| compound | space group | system | method | remark | result |
|---|---|---|---|---|---|
| GdNi4P2 | P42/mnm | - | DFT (r2SCAN) | - | electric field gradient (EFG) V_zz at gadolinium nuclei -7.09 ×10²¹ V/m²; Gd quadrupolar asymmetry parameter η_Q 0.07; Gd quadrupolar coupling constant C_Q (absolute value) 218 MHz; highest nuclear quadrupole resonance frequency of gadolinium 109 MHz; electric field gradient (EFG) V_zz at nickel nuclei -1.74 ×10²¹ V/m²; Ni quadrupolar asymmetry parameter η_Q 0.17 |
| CuAl5 | P4/mmm | - | DFT (r2SCAN) | - | Drude plasma energy ħΩ_p 9.73 eV; RMS Fermi velocity 12.5 ×10⁵ m/s; ρλ 6.83 ×10⁻¹⁶ Ω m²; min. plasma freq. 8.82 eV; Drude plasma energy (maximum over directions) 10.15 eV; ρλ product along the best axis 6.44 ×10⁻¹⁶ Ω m² |
| Sr3H5Cl | Cmcm | - | r2SCAN shifted to the HSE06 gap | - | static index of refraction (electronic only) 1.86; ion-clamped dielectric constant 3.47; index of refraction at 589 nm 1.92; Δn (long-wavelength limit) 0.010; birefringence at 589 nm 0.012; reciprocal dispersive power 20 |
| LaZn2Ge | P4/mmm | - | DFT (r2SCAN) | - | B_0 62 GPa |
| Lu2SnO4 | C2/c | - | r2SCAN+rVV10 | - | density 8.74 g/cc; decomposition energy ΔE_d (compound minus competing phases) 38 meV/atom; E_coh per atom 6.62 eV/atom |
| Ba2MgIr4Si4 | Cmcm | - | DFT (r2SCAN) | - | L* (CIELAB colour) 71; CIELAB a* 1; b* 3; chroma in the CIE L*a*b* colour space 3 |
| Ti3RhSi3 | Cmcm | - | DFT (r2SCAN) | - | Re(ε) at 633 nm 0.00; imaginary dielectric function ε_2(633 nm) 20 |
| Mg3TiO2(BO3)2 | Pmc21 | p-type carriers | HSE06+SOC | The holes are so heavy that they may hop rather than move in bands, which the calculation assumes | (S²σ/τ)_max at T = 300 K 11 ×10¹⁰ W/(m K² s); (S²σ/τ)_max at T = 600 K 12 ×10¹⁰ W/(m K² s); (S²σ/τ)_max at T = 900 K 11 ×10¹⁰ W/(m K² s) |